Simulation summary

At the DFT-r2SCAN level, PbZrO4 in I41md (at 300 K) shows a lattice thermal conductivity of 10 W/m·K, a phonon thermal conductivity of the isotopically pure crystal of 10 W/m·K, a phonon thermal conductivity for a grain size of 100 nm of 6.6 W/m·K, a phonon thermal diffusivity D_ph of 4.1 mm²/s, a ρc_v of 2.47 MJ/(m³ K) and a heat-capacity-weighted relative anharmonic linewidth (% of phonon frequency) of 2.1.
At the DFT-r2SCAN level, MgNi2Ir in Cmmm shows a reflectivity at 450 nm of 57 %, a reflectivity at 550 nm of 62 %, a reflectivity at 633 nm of 65 % and a reflectivity at 650 nm of 66 %.
According to r2SCAN+U, Mg30ZnMnO32 in P4/mmm has a hole effective mass m_h* in the (001) plane of 30 m0 and a hole effective mass along the c axis of 39 m0.
At the DFT-HSE06 level, a Sb-for-Si substitution (site 1 of 3) in TiCo6Si6 in P-31m (1 of 18 replaced) (remark: doubtful: the cells may be in different spin or electronic states, so their differences needn't come from the stated change) shows an electron spin polarization in an energy window around E_F of -3.60 % and a net spin magnetic moment per cell of 2.739 μB.
At the DFT-HSE06 level, Cs2MgFeH6 in P-3m1 shows a mass per unit volume of 3.543 g/cm³, a nearest-neighbor distance averaged over all atoms of 1.970 Å, a cell parameter a of 6.305 Å, a c-axis lattice parameter of 4.791 Å and an average nearest-neighbor distance around Cs (CN = 9) of 3.149 Å.
According to DFT-r2SCAN, Al3C in R-3m has a reflectivity at 450 nm of 59 %, a reflectivity at 550 nm of 61 %, a reflectivity at 633 nm of 60 % and a reflectivity at 650 nm of 60 %.
At the r2SCAN+rVV10 with HSE06 band edges level, the tetragonal ZrSiS(001)/cubic Si(100) interface (remark: this method failed a lab check: a barrier's change between two metals on one substrate) shows an n-type barrier height of 0.61 eV and a p-type barrier height of 0.51 eV.
At the DFT-r2SCAN level, Y3AsP2 in P-3m1 shows an average QTAIM atomic volume of Y of 15.2 Å^3, an average QTAIM atomic volume of As of 32.9 Å^3 and an average QTAIM atomic volume of P of 31.3 Å^3.
According to DFT-r2SCAN, SrPdCu2 in Pmmn has an intraband plasma frequency of 4.32 eV, a square root of the mean-square Fermi velocity of 6.43 ×10⁵ m/s, a λ × ρ_0 of 18.2 ×10⁻¹⁶ Ω m², a minimum plasma energy ħω_p of 2.84 eV, a maximum plasma energy ħω_p of 5.60 eV and a resistivity–mean free path product along the best axis of 11.9 ×10⁻¹⁶ Ω m².
At the DFT-r2SCAN level, La2Ni4Sb3As in P-4m2 shows a DOS at E_F with SOC of 0.38 per eV per atom.
According to DFT-r2SCAN, Zr2TaPt in P4/mmm has an intraband plasma frequency of 5.44 eV, a square root of the mean-square Fermi velocity of 5.27 ×10⁵ m/s, a λ × ρ_0 of 9.24 ×10⁻¹⁶ Ω m², a minimum plasma energy ħω_p of 4.32 eV, a maximum plasma energy ħω_p of 5.92 eV and a resistivity–mean free path product along the best axis of 8.00 ×10⁻¹⁶ Ω m².
At the DFT-r2SCAN level, Ba4AgIn in P4/mmm shows a magnetic moment on the silver atom of 0.04 μB and a magnetic moment on the indium atom of 0.19 μB.
At the DFT-r2SCAN level, the TaNiBe (110) surface in P4/nmm shows an E_vac − E_F of 4.80 eV.
According to r2SCAN shifted to the HSE06 gap, Ba5Si8O21 in C2/c has a long-wavelength index of refraction of 1.62, an electronic part of the relative permittivity (ε_el) of 2.61, a RI at 589 nm of 1.63, a Δn(λ → ∞) of 0.022, a birefringence (λ = 589 nm) of 0.023 and a V_d of 68.
At the r2SCAN+rVV10 level, KAuTe3 in C2/c shows a hole effective mass at 3° from [101] of 0.18 m0, an effective mass of holes in the b direction of 1.1 m0 and a hole effective mass at 12° from [10−1] of 1.4 m0.
According to r2SCAN+rVV10, a cubic TbHg(100)/tetragonal MgAs4(100) stack has a minimum atom–atom distance between film and substrate of 2.73 Å and an interface dipole barrier of -0.734 eV.